First-principles data

NaBi2InO6 (R3, #146), temperature: 300 | DFT (r2SCAN) | κL along the highest-κ direction at room temperature (r2SCAN, BTE) 2.60 W/(m·K) | average lattice thermal conductivity κL at room temperature without isotope scattering (Boltzmann transport equation, r2SCAN) 2.47 W/(m·K) | four-phonon scattering rate of heat-carrying phonons normalized to their total rate at room temperature (Boltzmann equation, r2SCAN functional) 7 % | Λ50 at room temperature (phonon BTE, r2SCAN) 52.6 nm
SrLa2S2F4 (I4/mmm, #139) | DFT (r2SCAN) | κL along the highest-κ direction at room temperature (r2SCAN, BTE) 4.05 W/(m·K) | Λ50 at room temperature (phonon BTE, r2SCAN) 24.1 nm | average lattice thermal conductivity κL at room temperature without isotope scattering (Boltzmann transport equation, r2SCAN) 3.77 W/(m·K) | four-phonon scattering rate of heat-carrying phonons normalized to their total rate at room temperature (Boltzmann equation, r2SCAN functional) 7 %
Rb4Cd5O7 (C2/c, #15), temperature: 300 | DFT (r2SCAN) | κL along the highest-κ direction at room temperature (r2SCAN, BTE) 1.01 W/(m·K) | average lattice thermal conductivity κL at room temperature without isotope scattering (Boltzmann transport equation, r2SCAN) 0.93 W/(m·K) | four-phonon scattering rate of heat-carrying phonons normalized to their total rate at room temperature (Boltzmann equation, r2SCAN functional) 13 % | Λ50 at room temperature (phonon BTE, r2SCAN) 6.6 nm
A-type Y2O3 (P-3m1), temperature: 300 | DFT (r2SCAN) | κL along the highest-κ direction at room temperature (r2SCAN, BTE) 5.89 W/(m·K) | smallest principal value of the lattice thermal conductivity tensor at room temperature from the Boltzmann transport equation with r²SCAN 5.76 W/(m·K) | r2SCAN Boltzmann-transport lattice thermal conductivity anisotropy (highest/lowest direction) at room temperature 1.02 | average lattice thermal conductivity κL at room temperature without isotope scattering (Boltzmann transport equation, r2SCAN) 5.85 W/(m·K) | ⟨Γ/ω⟩ (phonon BTE, r2SCAN, 300 K) 3.4 % | proportion of κL due to wave-like phonon tunnelling at room temperature (Boltzmann equation, r2SCAN) 6 %
BaYCuS3 (Cmcm, #63), temperature: 300 | r2SCAN+rVV10 | κL along the highest-κ direction at room temperature (r2SCAN, BTE) 4.25 W/(m·K) | minimum over directions of the lattice thermal conductivity (LTC) at room temperature using r²SCAN with a dispersion correction 2.28 W/(m·K) | maximum-to-minimum directional phonon thermal conductivity ratio at room temperature from vdW-corrected r²SCAN 1.9 | average lattice thermal conductivity κL at room temperature without isotope scattering (Boltzmann transport equation, r2SCAN) 3.09 W/(m·K) | mean fractional phonon linewidth ⟨Γ/ω⟩ at room temperature from vdW-corrected r²SCAN 1.9 % | four-phonon scattering rate of heat-carrying phonons normalized to their total rate at room temperature (Boltzmann equation, r2SCAN functional) 13 %
chalcopyrite CuGaS2 (I-42d), temperature: 300 | DFT (r2SCAN) | κL along the highest-κ direction at room temperature (r2SCAN, BTE) 12.00 W/(m·K) | average lattice thermal conductivity κL at room temperature without isotope scattering (Boltzmann transport equation, r2SCAN) 11.14 W/(m·K) | four-phonon scattering rate of heat-carrying phonons normalized to their total rate at room temperature (Boltzmann equation, r2SCAN functional) 13 % | Λ50 at room temperature (phonon BTE, r2SCAN) 218.3 nm
LiBeAs (P4/nmm, #129) | DFT (r2SCAN) | κL along the highest-κ direction at room temperature (r2SCAN, BTE) 9.97 W/(m·K) | Λ50 at room temperature (phonon BTE, r2SCAN) 17.8 nm | average lattice thermal conductivity κL at room temperature without isotope scattering (Boltzmann transport equation, r2SCAN) 8.21 W/(m·K) | four-phonon scattering rate of heat-carrying phonons normalized to their total rate at room temperature (Boltzmann equation, r2SCAN functional) 9 % | lattice thermal conductivity along the a axis at room temperature from the Boltzmann transport equation with r2SCAN 9.97 W/(m·K) | lattice thermal cond. κ_latt ∥ b (T = 300 K, r2SCAN, Boltzmann eq.) 9.97 W/(m·K)
LiCu2NbS4 (P-42m, #111), temperature: 300 | DFT (r2SCAN) | κL along the highest-κ direction at room temperature (r2SCAN, BTE) 6.22 W/(m·K) | average lattice thermal conductivity κL at room temperature without isotope scattering (Boltzmann transport equation, r2SCAN) 4.84 W/(m·K) | four-phonon scattering rate of heat-carrying phonons normalized to their total rate at room temperature (Boltzmann equation, r2SCAN functional) 11 % | Λ50 at room temperature (phonon BTE, r2SCAN) 43.8 nm
BaLuCuS3 (Cmcm, #63), temperature: 300 | r2SCAN+rVV10 | κL along the highest-κ direction at room temperature (r2SCAN, BTE) 5.33 W/(m·K) | minimum over directions of the lattice thermal conductivity (LTC) at room temperature using r²SCAN with a dispersion correction 2.39 W/(m·K) | maximum-to-minimum directional phonon thermal conductivity ratio at room temperature from vdW-corrected r²SCAN 2.2 | average lattice thermal conductivity κL at room temperature without isotope scattering (Boltzmann transport equation, r2SCAN) 3.69 W/(m·K) | mean fractional phonon linewidth ⟨Γ/ω⟩ at room temperature from vdW-corrected r²SCAN 1.4 % | four-phonon scattering rate of heat-carrying phonons normalized to their total rate at room temperature (Boltzmann equation, r2SCAN functional) 14 %
NaIrS2 (P-3m1, #164) | DFT (r2SCAN) | κL along the highest-κ direction at room temperature (r2SCAN, BTE) 22.01 W/(m·K) | Λ50 at room temperature (phonon BTE, r2SCAN) 63.6 nm | average lattice thermal conductivity κL at room temperature without isotope scattering (Boltzmann transport equation, r2SCAN) 15.64 W/(m·K) | four-phonon scattering rate of heat-carrying phonons normalized to their total rate at room temperature (Boltzmann equation, r2SCAN functional) 8 %
PbGa2O4 (Ama2), temperature: 300 | DFT (r2SCAN) | κL along the highest-κ direction at room temperature (r2SCAN, BTE) 1.30 W/(m·K) | smallest principal value of the lattice thermal conductivity tensor at room temperature from the Boltzmann transport equation with r²SCAN 1.20 W/(m·K) | r2SCAN Boltzmann-transport lattice thermal conductivity anisotropy (highest/lowest direction) at room temperature 1.08 | average lattice thermal conductivity κL at room temperature without isotope scattering (Boltzmann transport equation, r2SCAN) 1.24 W/(m·K) | average frequency-normalised phonon broadening at room temperature at the r2SCAN level 5.0 % | relative coherence contribution to the lattice thermal conductivity at room temperature (r2SCAN) 26 %
SrCd2As2 (P-3m1, #164), temperature: 300, grain: 50 | DFT (r2SCAN) | κL along the highest-κ direction at room temperature (r2SCAN, BTE) 3.14 W/(m·K) | average lattice thermal conductivity κL at room temperature without isotope scattering (Boltzmann transport equation, r2SCAN) 2.91 W/(m·K) | four-phonon scattering rate of heat-carrying phonons normalized to their total rate at room temperature (Boltzmann equation, r2SCAN functional) 7 % | Λ50 at room temperature (phonon BTE, r2SCAN) 44.1 nm | lattice thermal conductivity along the a axis at room temperature from the Boltzmann transport equation with r2SCAN 3.14 W/(m·K) | lattice thermal cond. κ_latt ∥ b (T = 300 K, r2SCAN, Boltzmann eq.) 3.14 W/(m·K)
FePS (P21/c), temperature: 300 | DFT (r2SCAN) | κL along the highest-κ direction at room temperature (r2SCAN, BTE) 56.44 W/(m·K) | smallest principal value of the lattice thermal conductivity tensor at room temperature calculated with the r²SCAN functional 48.07 W/(m·K) | lattice thermal conductivity anisotropy κ_max/κ_min at room temperature (r2SCAN) 1.2 | average lattice thermal conductivity κL at room temperature without isotope scattering (Boltzmann transport equation, r2SCAN) 56.91 W/(m·K) | average frequency-normalised phonon broadening at room temperature at the r2SCAN level 0.1 % | four-phonon scattering rate of heat-carrying phonons normalized to their total rate at room temperature (Boltzmann equation, r2SCAN functional) 4 %
La2Sn2O7 (Fd-3m), temperature: 300, grain: 20 | DFT (r2SCAN) | κL along the highest-κ direction at room temperature (r2SCAN, BTE) 6.98 W/(m·K) | average lattice thermal conductivity κL at room temperature without isotope scattering (Boltzmann transport equation, r2SCAN) 7.01 W/(m·K) | four-phonon scattering rate of heat-carrying phonons normalized to their total rate at room temperature (Boltzmann equation, r2SCAN functional) 5 % | Λ50 at room temperature (phonon BTE, r2SCAN) 117.1 nm
Li2NiO2 (Immm), temperature: 300 | r2SCAN+rVV10 | κL along the highest-κ direction at room temperature (r2SCAN, BTE) 66.79 W/(m·K) | smallest principal value of the lattice thermal conductivity tensor at room temperature from the Boltzmann transport equation with r²SCAN 16.50 W/(m·K) | r2SCAN Boltzmann-transport lattice thermal conductivity anisotropy (highest/lowest direction) at room temperature 4.05 | average lattice thermal conductivity κL at room temperature without isotope scattering (Boltzmann transport equation, r2SCAN) 36.74 W/(m·K) | ⟨Γ/ω⟩ (phonon BTE, r2SCAN, 300 K) 1.2 % | proportion of κL due to wave-like phonon tunnelling at room temperature (Boltzmann equation, r2SCAN) 1 %